Simulation summary

In3GaAlP2As3 (space group Cm); DFT (LDA); unit cell volume: 484.7 Å³; number of atoms in the cell: 20; volume per atom: 24.24 Å³
AlB2-type HfB2 (space group P6/mmm); PET-OMAD-S (machine-learned potential); unit cell volume (3 atoms): 29.27 Å³
Ca3SnF2 (space group Cmcm); SevenNet-l3i5 (machine-learned potential); unit cell volume: 550.6 Å³; number of formula units Z: 4; volume per atom: 22.94 Å³
LiTlRhF6 (space group Cmm2); DFT-r2SCAN; unit cell volume (Z = 4): 511.9 Å³; volume per atom: 14.22 Å³
Cl3 Na1 Sn1 (space group R3c); DFT-HSE06; unit cell volume (hexagonal axes, Z = 6): 945.9 Å³; volume per atom: 31.53 Å³
Al2 Tc2 Ti1 (space group I4/mmm); DFT-PBEsol; unit cell volume (Z = 2): 143.3 Å³
Cu1 Sb1 Se2 (space group R3m); optB88-vdW; unit cell volume (hexagonal axes): 324.3 Å³; number of formula units Z: 3
Al4 B2 Hf3 (space group R32); DFT (LDA); unit cell volume (hexagonal axes): 393.2 Å³; number of formula units Z: 3
ZnAl2 (space group P-3m1); DFT-PBEsol; unit cell volume: 46.83 Å³; number of atoms in the cell: 3; volume per atom: 15.61 Å³
Eu1 In2 Ni9 (space group P4/mbm); PBE+U; unit cell volume: 335.5 Å³; number of atoms in the cell: 24
Br12 Sn5 Tl1 (space group C2/m); r²SCAN+rVV10; unit cell volume: 1224 Å³; number of formula units Z: 2
B2 TiZn (space group Pm-3m); DFT-r2SCAN; unit cell volume: 30.42 Å³; number of formula units Z: 1
Te (space group P3121); DFT-PBEsol; unit cell volume: 96.20 Å³; number of atoms in the cell: 3
Cu3Au-type PdAu3; BLYP; unit cell volume (4 atoms): 74.32 Å³
Ag2 Li1 Sn1 (space group P42/mmc); MACE-MPA-0 (machine-learned potential); unit cell volume (16 atoms): 301.0 Å³; volume per atom: 18.81 Å³
body-centered cubic V; DFT-r2SCAN; unit cell volume (2 atoms): 26.52 Å³
Bi4 Ge1 Se8 Sn1 (space group Cm); MACE-MPA-0+D3(BJ) (machine-learned potential); unit cell volume: 764.2 Å³; number of formula units Z: 2
Au (space group Im-3m); DFT-PBEsol; unit cell volume (2 atoms): 34.12 Å³
Ba1 O8 Pt4 (space group R-3m); SevenNet-l3i5 (machine-learned potential); unit cell volume (hexagonal axes, 39 atoms): 644.9 Å³; volume per atom: 16.54 Å³
Fe1 Ge3 Ir4 (space group P4/mmm); HSEsol (remark: doubtful); unit cell volume: 110.4 Å³; number of atoms in the cell: 8; volume per atom: 13.80 Å³
ScGeNbO6 (space group P-1); DFT-r2SCAN; unit cell volume (Z = 8): 784.1 Å³
B3 Br1 Li1 N3 (space group P-6); rev-vdW-DF2; unit cell volume (Z = 1): 115.2 Å³; volume per atom: 14.40 Å³
hexagonal Li3Sb; DFT-PBEsol; unit cell volume: 154.2 Å³; number of atoms in the cell: 8
BaLi4Sb2 (space group R-3m); SCAN+rVV10; unit cell volume (hexagonal axes, 21 atoms): 514.3 Å³
B1 Cs3 P2 (space group R-3m); r²SCAN+rVV10; unit cell volume (hexagonal axes): 618.1 Å³; number of atoms in the cell: 18; volume per atom: 34.34 Å³
C1 Cl6 Se1 Sr6 (space group P4/mmm); GAM; unit cell volume: 435.4 Å³; number of atoms in the cell: 14; volume per atom: 31.10 Å³
C1 Cd1 N2 (space group I-42d); optB88-vdW; unit cell volume (32 atoms): 543.3 Å³
Hf1 O6 Th2 (space group Pbcn); DFT-r2SCAN; unit cell volume (36 atoms): 502.2 Å³
Cl1 I1 Y1 (space group C2/m); r²SCAN+rVV10; unit cell volume: 376.2 Å³; number of atoms in the cell: 12
LuNi2 Laves phase; DFT-PBE; unit cell volume: 356.6 Å³; number of formula units Z: 8
FeW3 (space group Fm-3m); EAM (force field); unit cell volume: 238.1 Å³; number of formula units Z: 4; volume per atom: 14.88 Å³
double perovskite Ba2ZnWO6; DFT-r2SCAN; unit cell volume: 538.9 Å³; number of formula units Z: 4; volume per atom: 13.47 Å³